rhombohedral Co2FePdSe6 (space group R3) by DFT-r2SCAN => local magnetic moment on Fe 2.25 μ_B
trigonal PdPt3Ag2 (space group P-3m1) by DFT-r2SCAN => local magnetic moment on Pd 0.41 μ_B
GaCr5Se8 (space group F-43m) by DFT-r2SCAN => local magnetic moment on Ga 0.04 μ_B
rhombohedral PbFeIn2O6 (space group R3) by r²SCAN+U => local magnetic moment on Pb -0.10 μ_B, local magnetic moment on Fe 3.95 μ_B
monoclinic Y2Co17C (space group C2/m) by DFT-r2SCAN => local magnetic moment on Y -0.13 μ_B, local magnetic moment on C 0.04 μ_B
orthorhombic LiTlUS3 (space group Cmcm) by DFT-r2SCAN => local magnetic moment on U 1.92 μ_B
monoclinic Li2Ni(CO3)2·4H2O (space group P2_1/c) by r²SCAN+U+rVV10 => local magnetic moment on Ni 1.72 μ_B
rhombohedral Sc3TiAl8 (space group R3m) by DFT-r2SCAN => local magnetic moment on Ti 0.37 μ_B
monoclinic CuPuBr5 (space group C2/c) by r²SCAN+rVV10 => local magnetic moment on Cu -0.23 μ_B, local magnetic moment on Pu 4.30 μ_B
orthorhombic Zn2CrO4 (space group Imma) by r²SCAN+U => local magnetic moment on Cr 1.91 μ_B
hexagonal Sc6PtSe2 (space group P-62m) by DFT-r2SCAN => local magnetic moment on Pt 0.03 μ_B
monoclinic Sr2ZnSi2 (space group C2/m) by DFT-r2SCAN => local magnetic moment on Zn 0.03 μ_B
orthorhombic CsEuSiS4 (space group P2_12_12_1) by r²SCAN+rVV10 => local magnetic moment on Eu 6.34 μ_B
monoclinic LiAc2PtO6 (space group P2_1/c) by DFT-r2SCAN => local magnetic moment on Pt 0.33 μ_B
tetragonal Sr3Fe2RhO9 (space group P4/mmm) by r²SCAN+U => local magnetic moment on Fe 3.58 μ_B, local magnetic moment on Rh 0.86 μ_B
CeFeH5 (space group Immm) by DFT-r2SCAN => local magnetic moment on Fe -0.38 μ_B
orthorhombic NaEuVO4 (space group Cmcm) by DFT-r2SCAN => local magnetic moment on Eu 6.54 μ_B, local magnetic moment on V 0.21 μ_B
orthorhombic La5Sn2Ge (space group Pbam) by DFT-r2SCAN => local magnetic moment on Sn -0.06 μ_B, local magnetic moment on Ge -0.08 μ_B
CeCu2Al5 (space group Immm) by DFT-r2SCAN => local magnetic moment on Ce 0.96 μ_B
monoclinic Ti2VTe4 (space group C2/m) by r²SCAN+rVV10 => local magnetic moment on Ti -0.72 μ_B, local magnetic moment on V 2.37 μ_B
orthorhombic SrCeO2I (space group Cmcm) by r²SCAN+U => local magnetic moment on Ce 0.92 μ_B
CuMn7(PO4)12 (space group P1) by r²SCAN+U => local magnetic moment on Cu -1.03 μ_B
cubic Cr2GeS4 (space group Fd-3m) by DFT-r2SCAN => local magnetic moment on Cr 2.90 μ_B, local magnetic moment on S -0.11 μ_B
tetragonal UAsS (space group P4/nmm) by DFT-r2SCAN => local magnetic moment on U 2.39 μ_B, local magnetic moment on S -0.04 μ_B [expt.: ordered moment = 1.14 μB (for U, neutron diffraction)]